Crystal & Symmetry & System & Theory & Remark & Result \\
\hline
Ti2WRe(110) slab & Fm-3m, no. 225 & - & DFT-PBEsol & - & work function φ 4.8 eV \\
silica (SiO2) & C2221, no. 20 & - & DFT (r2SCAN) & - & shortest Si–O bond length 1.60 Å \\
SnTeSe & C2/m, no. 12 & - & r2SCAN+rVV10 & - & formation enthalpy -0.3 eV per atom \\
GeBi2Po4 & R-3m & - & hybrid DFT (HSE06) & - & theoretical band gap of the monolayer 0.77 eV \\
NiZr6Br15 & Im-3m & - & r2SCAN+rVV10 & - & mean Ni Bader volume 22.6 Å3; mean Zr Bader volume 13.9 Å3; mean Br Bader volume 33.5 Å3 \\
Cs2VAs2 & Ibam, no. 72 & - & r2SCAN+rVV10 shifted to the HSE06 gap & - & refractive index at 589 nm for light polarized along a 2.66; nb(589 nm) 2.57; index of refraction along c at a wavelength of 589 nm 3.53 \\
Cu2ZnSiTe2S2 & C2, no. 5 & - & hybrid DFT (HSE06) & - & highest Γ-point phonon frequency without LO–TO splitting (HSE06) 481 cm⁻¹; integrated molar absorption coefficient of the strongest IR line at the HSE06 level 515 km/mol per formula unit; volume-normalized sum of all IR mode intensities calculated with HSE06 11.11 km/mol per Å³; relative contribution of the most intense peak to the total infrared intensity at the HSE06 level 26 % \\
Bi6MnSe10 & R-3m & - & r2SCAN+rVV10 & - & single-axis rms displacement u_rms (Bi, 0 K) 0.037 Å; single-axis rms displacement u_rms (Mn, 0 K) 0.053 Å; single-axis rms displacement u_rms (Se, 0 K) 0.045 Å \\
Rb2GeS3 & C2/m, no. 12 & Al incorporated on the Ge sublattice, growth conditions most conducive to defect formation & r2SCAN+rVV10 with HSE06 band edges & - & formation energy E_f of the defect with charge +1 for a Fermi level at the top of the valence band 0.39 eV; formation energy E_f of the defect with charge 0 for a Fermi level at the top of the valence band 1.11 eV; formation energy E_f of the defect with charge -1 for a Fermi level at the top of the valence band 2.09 eV \\
MgTi8O16 & P1, no. 1 & - & r2SCAN+U & - & bulk modulus B 166 GPa \\
Rb2Ge2O3 & I213, no. 199 & - & DFT (r2SCAN) & - & me* 1.20 m_e \\
LaNiRhGa2 & P4/nmm, no. 129 & - & DFT (r2SCAN) & - & average Bader charge of La 1.57 e; average Bader charge of Ni -0.53 e; average Bader charge of Rh -1.17 e; average Bader charge of Ga 0.06 e \\
cubic TiW(100) [bcc (100)]/monoclinic MgV2O6(001) stack & - & - & r2SCAN+rVV10 with HSE06 band edges & this method failed a lab check: a barrier's change between two metals on one substrate & electron Schottky barrier 0.694 eV; hole Schottky barrier 3.29 eV \\
Ti3TaAl2N2 & P-3m1, no. 164 & uniaxial strain ∥ [11-20]: -1% & MS1 & - & D(E) averaged from about 0.4 eV below to about 0.4 eV above EF 0.357 states/eV per atom \\
scheelite lutetium orthovanadate & - & Mg incorporated on the Lu sublattice & hybrid DFT (HSE06) & - & (+1/-1) thermodynamic transition level above the valence band edge 1.02 eV; (+1/-1) thermodynamic transition level below the conduction band edge 3.16 eV \\
Ba2In2Sn & C2/m & - & DFT (r2SCAN) & - & principal EFG component Vzz at the Sn site -9.31 ×10²¹ V/m²; electric field gradient asymmetry η at the tin nucleus 0.21 \\
BaMg6Zn4 & P-6m2, no. 187 & - & DFT (r2SCAN) & metallic, and in good metals electrons carry most of the heat & ratio of bulk modulus to shear modulus 1.42; longitudinal elastic wave velocity (vl) 4.74 km/s; transverse elastic wave velocity vt 2.86 km/s; average acoustic velocity 3.16 km/s; TD 337 K; minimum phonon thermal conductivity 0.75 W/m-K \\
CuPd2F11 & Ibam, no. 72 & - & r2SCAN+rVV10 & - & copper site moment 0.57 Bohr magnetons; palladium site moment -0.13 Bohr magnetons \\
BaBi2Sb & C2/m, no. 12 & - & r2SCAN+rVV10 & - & Drude plasma frequency 4.48 eV; Fermi-surface rms average of vF 8.53 ×10⁵ m/s; electrical resistivity times electron MFP 22.1 ×10⁻¹⁶ Ω m²; ħω_p,min 1.85 eV; ħω_p (max) 5.78 eV; best-axis ρλ 13.8 ×10⁻¹⁶ Ω m² \\
Zr12AuAl3 & P4/mmm & - & DFT (r2SCAN) & - & interband ε2 at 0.5 eV 72; interband ε2 at 0.75 eV 69; interband ε2 at 1 eV 53; interband ε2 at 1.25 eV 41; interband ε2 at 1.5 eV 34; interband ε2 at 2 eV 20 \\
Y8GaGe3Te4 & R-3m, no. 166 & - & r2SCAN+rVV10 & - & Drude plasma frequency 1.89 eV; Fermi-surface rms average of vF 2.98 ×10⁵ m/s; electrical resistivity times electron MFP 44.0 ×10⁻¹⁶ Ω m²; ħω_p,min 1.46 eV; ħω_p (max) 2.08 eV; best-axis ρλ 36.9 ×10⁻¹⁶ Ω m² \\
C11H10ClNO2S & P-1 & - & r2SCAN with spin–orbit coupling & - & spin-splitting energy ΔE (VB) 0.00 meV; k-linear spin-splitting coefficient of the valence band 0.00 eV Å; spin splitting of the conduction band 0.00 meV; conduction-band spin-splitting coefficient α 0.00 eV Å \\
amorphous gallium-oxygen (40 at.% Ga and 60 at.% O) & - & La incorporated on the Ga site, site-averaged & hybrid DFT (HSE06) & this method missed its lab check; a learned potential made the glass; only 3 of 6 sites gave a value & Et − EV, vertical transition +1 → 0 2.51 eV; Ec − E_vert(+1→0) 1.24 eV \\
Tl2CrS3 & C2/c, no. 15 & - & r2SCAN+rVV10 & - & absolute local spin moment on Cr including SOC 2.02 Bohr magnetons \\
NbMoAs4 & P2/m, no. 10 & [010], [001] shear strain component = +2.25% & HSE12s & - & D(E) averaged from about 0.4 eV below to about 0.4 eV above EF 0.246 states/eV per atom; total energy per atom referenced to zero strain 3.420 meV per atom; shear stress τ 2.865 GPa \\
Mg2SbN & P63/mmc, no. 194 & - & r2SCAN, from the Fermi surface & - & average plasma frequency ωp 6.49 eV \\
La3MgAl8 & R3m & - & DFT (r2SCAN) & - & interband ε2 at 3 eV 15; interband ε2 at 5 eV 6.6 \\
copper molybdate (CuMoO4) & Cmcm, no. 63 & - & DFT-PBEsol & - & total magnetic moment per atom 0.2 Bohr magnetons per atom \\
Sr3Au2Zn3 & Cmcm & - & DFT (r2SCAN) & - & (ρλ)_max (worst transport axis) 39.2 ×10⁻¹⁶ Ω m² \\
NiFeSi2O6 & C2/c & - & r2SCAN+U & - & shear modulus 61.8 GPa; Young's modulus 156 GPa; Poisson ratio 0.26; volumetric mass density 4.25 g/cm^3; bulk modulus (K) 88.6 GPa; universal anisotropy index A^U 1.8 \\
MgCoIn2 & Imm2, no. 44 & - & r2SCAN with spin–orbit coupling & - & mL(Co) with spins along the a direction 0.077 Bohr magnetons \\
KTlRuO4 & P-1, no. 2 & - & r2SCAN+rVV10 & - & shortest Ru–O bond length 1.76 Å; shortest K–O bond length 2.62 Å; shortest Tl–O bond length 2.64 Å \\